DFT results

## CoPdPt₃ [C2/m, no. 12]
DFT-r2SCAN results
plasma frequency: 4.23 eV
rms Fermi velocity: 3.18 ×10⁵ m/s
resistivity times mean free path: 10.0 ×10⁻¹⁶ Ω m²
lowest plasma frequency: 2.68 eV
highest plasma frequency: 6.06 eV
resistivity times mean free path along best axis: 5.44 ×10⁻¹⁶ Ω m²

## antiperovskite Er₃AlC
DFT-r2SCAN results
plasma frequency: 0.88 eV
rms Fermi velocity: 2.71 ×10⁵ m/s
resistivity times mean free path: 185 ×10⁻¹⁶ Ω m²

## ZrTiIn₂ [P4/mmm, no. 123]
DFT-r2SCAN results
plasma frequency: 3.18 eV
rms Fermi velocity: 3.61 ×10⁵ m/s
resistivity times mean free path: 19.4 ×10⁻¹⁶ Ω m²
lowest plasma frequency: 3.15 eV
highest plasma frequency: 3.19 eV
resistivity times mean free path along best axis: 18.9 ×10⁻¹⁶ Ω m²

## CaCuSn₃ [Cmmm, no. 65]
DFT-r2SCAN results
plasma frequency: 4.35 eV
rms Fermi velocity: 7.71 ×10⁵ m/s
resistivity times mean free path: 21.5 ×10⁻¹⁶ Ω m²
lowest plasma frequency: 2.37 eV
highest plasma frequency: 5.06 eV
resistivity times mean free path along best axis: 16.2 ×10⁻¹⁶ Ω m²

## Mn [C2/m, no. 12]
DFT-r2SCAN results
plasma frequency: 4.50 eV
rms Fermi velocity: 4.17 ×10⁵ m/s
resistivity times mean free path: 10.9 ×10⁻¹⁶ Ω m²
lowest plasma frequency: 2.10 eV
highest plasma frequency: 5.51 eV
resistivity times mean free path along best axis: 7.96 ×10⁻¹⁶ Ω m²

## MnPdPtCu [F4̄3m, no. 216]
DFT-r2SCAN results
plasma frequency: 3.96 eV
rms Fermi velocity: 6.38 ×10⁵ m/s
resistivity times mean free path: 20.5 ×10⁻¹⁶ Ω m²

## Mn₂Pd₃Al [P2/m, no. 10]
DFT-r2SCAN results
plasma frequency: 2.97 eV
rms Fermi velocity: 3.68 ×10⁵ m/s
resistivity times mean free path: 23.4 ×10⁻¹⁶ Ω m²
lowest plasma frequency: 2.64 eV
highest plasma frequency: 3.32 eV
resistivity times mean free path along best axis: 20.8 ×10⁻¹⁶ Ω m²

## Ba₅GaAl₅ [P6̄m2, no. 187]
DFT-r2SCAN results
plasma frequency: 2.19 eV
rms Fermi velocity: 3.66 ×10⁵ m/s
resistivity times mean free path: 41.5 ×10⁻¹⁶ Ω m²
lowest plasma frequency: 2.08 eV
highest plasma frequency: 2.24 eV
resistivity times mean free path along best axis: 40.3 ×10⁻¹⁶ Ω m²

## Sc2MgNi2 [Immm]
DFT-r2SCAN results
plasma frequency: 4.18 eV
rms Fermi velocity: 3.94 ×10⁵ m/s
resistivity times mean free path: 12.1 ×10⁻¹⁶ Ω m²
lowest plasma frequency: 3.14 eV
highest plasma frequency: 5.58 eV
resistivity times mean free path along best axis: 7.32 ×10⁻¹⁶ Ω m²

## Sr2MgIn [P4/mmm]
DFT-r2SCAN results
plasma frequency: 3.38 eV
rms Fermi velocity: 5.56 ×10⁵ m/s
resistivity times mean free path: 26.5 ×10⁻¹⁶ Ω m²
lowest plasma frequency: 2.54 eV
highest plasma frequency: 4.63 eV
resistivity times mean free path along best axis: 16.1 ×10⁻¹⁶ Ω m²

## Hf₂ZrAgN [P4/mmm, no. 123]
DFT-r2SCAN results
plasma frequency: 4.05 eV
rms Fermi velocity: 5.05 ×10⁵ m/s
resistivity times mean free path: 15.3 ×10⁻¹⁶ Ω m²
lowest plasma frequency: 3.95 eV
highest plasma frequency: 4.24 eV
resistivity times mean free path along best axis: 14.4 ×10⁻¹⁶ Ω m²

## CaYSi₄ [Immm, no. 71]
DFT-r2SCAN results
plasma frequency: 5.39 eV
rms Fermi velocity: 7.17 ×10⁵ m/s
resistivity times mean free path: 13.2 ×10⁻¹⁶ Ω m²
lowest plasma frequency: 3.67 eV
highest plasma frequency: 7.09 eV
resistivity times mean free path along best axis: 8.28 ×10⁻¹⁶ Ω m²

## Ba₄ZnIr₃O₁₂ [R3̄m, no. 166]
DFT-r2SCAN results
plasma frequency: 0.70 eV
rms Fermi velocity: 0.61 ×10⁵ m/s
resistivity times mean free path: 66.6 ×10⁻¹⁶ Ω m²
lowest plasma frequency: 0.54 eV
highest plasma frequency: 0.76 eV
resistivity times mean free path along best axis: 57.1 ×10⁻¹⁶ Ω m²

## LaCu₅P₃ [Cmcm, no. 63]
DFT-r2SCAN results
plasma frequency: 2.79 eV
rms Fermi velocity: 4.19 ×10⁵ m/s
resistivity times mean free path: 28.3 ×10⁻¹⁶ Ω m²
lowest plasma frequency: 2.27 eV
highest plasma frequency: 3.23 eV
resistivity times mean free path along best axis: 20.5 ×10⁻¹⁶ Ω m²

## Rh5Pt6In [Cmmm]
DFT-r2SCAN results
plasma frequency: 4.74 eV
rms Fermi velocity: 3.20 ×10⁵ m/s
resistivity times mean free path: 8.13 ×10⁻¹⁶ Ω m²
lowest plasma frequency: 4.56 eV
highest plasma frequency: 5.07 eV
resistivity times mean free path along best axis: 7.61 ×10⁻¹⁶ Ω m²

## Ba2AuGe [Cmcm]
DFT-r2SCAN results
plasma frequency: 3.04 eV
rms Fermi velocity: 4.73 ×10⁵ m/s
resistivity times mean free path: 26.5 ×10⁻¹⁶ Ω m²
lowest plasma frequency: 0.77 eV
highest plasma frequency: 3.88 eV
resistivity times mean free path along best axis: 17.7 ×10⁻¹⁶ Ω m²